{"compound": "Ta₆SnGe", "space_group": "Pm-3", "system": "neutral Ta monovacancy, 32-atom supercell, elemental reference states", "method": "LDA", "remark": "doubtful: it includes the strain energy of another functional's geometry", "defect formation energy [eV]": 2.2}
{"compound": "TiMoSe2Te2", "space_group": "P3m1", "system": "neutral Ti vacancy, 24-atom cell, from the pure elements", "method": "r2SCAN+rVV10", "remark": "doubtful: it includes the strain energy of another functional's geometry", "defect formation energy [eV]": 3.6}
{"compound": "GaAlN₂", "space_group": "P3m1", "system": "neutral N monovacancy (next to 1 Al and 3 Ga), 32-atom supercell, elemental reference states", "method": "rSCAN", "remark": "doubtful: it includes the strain energy of another functional's geometry", "defect formation energy [eV]": 4.5}
{"compound": "hexagonal GeSb₄Te₇", "space_group": "P-3m1", "system": "neutral Te monovacancy (site 1 of 4), 36-atom supercell, elemental reference states", "method": "SevenNet-0 (machine-learned potential)", "remark": "doubtful: it includes the strain energy of another functional's geometry", "defect formation energy [eV]": 1.0}
{"compound": "GaAl2N3", "space_group": "P3m1", "system": "neutral Al-on-Ga antisite (site 1 of 2), 48-atom cell, from the pure elements", "method": "PBEsol", "defect formation energy [eV]": -1.8}
{"compound": "Mo₄Se₇Te", "space_group": "P3m1", "system": "neutral Te-on-Mo antisite defect (site 4 of 4), 48-atom supercell, elemental reference states", "method": "MACE-MPA-0+D3(BJ) (machine-learned potential)", "defect formation energy [eV]": 4.0}
{"compound": "w-BN", "space_group": "P6₃mc", "system": "neutral N monovacancy, supercell of 36 atoms, under nitrogen-rich conditions", "method": "PBEsol", "defect formation energy [eV]": 8.0}
{"compound": "GeSi3", "space_group": "Amm2", "system": "neutral Si vacancy (next to 1 Ge and 3 Si), under +0.75% of biaxial strain in the (11-20) plane, 32-atom cell, Si-rich", "method": "PET-MAD-S 1.6 (machine-learned potential)", "defect formation energy [eV]": 3.0}
{"compound": "Al2In2GaP5", "space_group": "Pm", "system": "neutral P vacancy (site 8 of 10), 40-atom cell, from the pure elements", "method": "SevenNet-0+D3(BJ) (machine-learned potential)", "defect formation energy [eV]": 2.5}
{"compound": "Ni₃InBi", "space_group": "P-6m2", "system": "neutral Bi monovacancy, 30-atom supercell, elemental reference states", "method": "PBE", "remark": "doubtful", "defect formation energy [eV]": 0.4}
{"compound": "Sc₂Pd₃Al₃", "space_group": "P-4m2", "system": "neutral Al-on-Pd antisite defect (next to 6 Al, 2 Pd and 4 Sc), 32-atom supercell, elemental reference states", "method": "PET-MAD-S 1.6 (machine-learned potential)", "defect formation energy [eV]": 0.4}
{"compound": "HfNbCrN3", "space_group": "P3m1", "system": "neutral Hf vacancy, 24-atom cell, from the pure elements", "method": "PBE", "remark": "doubtful: the cells may differ in a second way, such as a distortion that only some of them made, so their differences needn't come from the stated change", "defect formation energy [eV]": 1.6}
{"compound": "Ga₂AlAs₂Sb", "space_group": "Imm2", "system": "neutral Sb monovacancy, 30-atom supercell, elemental reference states", "method": "r2SCAN+D4", "remark": "doubtful: it includes the strain energy of another functional's geometry", "defect formation energy [eV]": 2.8}
{"compound": "Mo₄S₃Se₄Te", "space_group": "Pm", "system": "neutral Mo monovacancy (next to 3 S, 1 Se and 2 Te), 24-atom supercell, elemental reference states", "method": "LDA", "remark": "doubtful: it includes the strain energy of another functional's geometry", "defect formation energy [eV]": 4.5}
{"compound": "YTa₃O₉", "space_group": "Pmc2₁", "system": "neutral O monovacancy, under oxygen-rich conditions", "method": "r2SCAN", "defect formation energy [eV]": 6.4}
{"compound": "Be₂YNbSi₂", "space_group": "P-3m1", "system": "neutral B interstitial, +2% biaxial epitaxial strain on (0001) (ordered-phase indexing), 24-atom simulation cell, elemental phases as reference", "method": "r2SCAN", "remark": "doubtful: it includes the strain energy of another functional's geometry", "defect formation energy [eV]": 1.6}
{"compound": "CuCrO₄", "space_group": "Cmcm", "system": "neutral O monovacancy, under oxygen-rich conditions", "method": "r2SCAN+U", "defect formation energy [eV]": 2.4}
{"compound": "rutile IrO₂", "system": "neutral Ir monovacancy, supercell of 24 atoms, under iridium-rich conditions", "method": "MS2", "remark": "doubtful: it includes the strain energy of another functional's geometry", "defect formation energy [eV]": 3.1}
{"compound": "cubic PdSe₂", "system": "neutral Se-on-Pd antisite defect, supercell of 24 atoms, under selenium-rich conditions", "method": "PBE", "defect formation energy [eV]": 1.2}
{"compound": "Al₃PAs₂", "space_group": "P3m1", "system": "neutral Li interstitial, 24-atom supercell, elemental reference states", "method": "PBEsol+D3(BJ)", "remark": "doubtful: it includes the strain energy of another functional's geometry", "defect formation energy [eV]": 0.1}
{"compound": "Si₃Ge₅", "space_group": "P-43m", "system": "neutral Ge monovacancy (next to 4 Ge), supercell of 32 atoms, under silicon-rich conditions", "method": "PBE", "defect formation energy [eV]": 2.7}
{"compound": "Cr3Si-type Nb₃Si", "system": "neutral Si monovacancy, supercell of 32 atoms, under niobium-rich conditions", "method": "PET-MAD-S 1.6 (machine-learned potential)", "defect formation energy [eV]": 2.7}
{"compound": "NbMoSe₄", "space_group": "P-6m2", "system": "neutral Mo-on-Nb antisite defect, 24-atom supercell, elemental reference states", "method": "PBE+D3(BJ)", "defect formation energy [eV]": 0.5}
{"compound": "Sn₂S₃Te", "space_group": "P3m1", "system": "neutral S monovacancy (site 1 of 3), 24-atom supercell, elemental reference states", "method": "PBE+D3", "remark": "doubtful: it includes the strain energy of another functional's geometry", "defect formation energy [eV]": 1.6}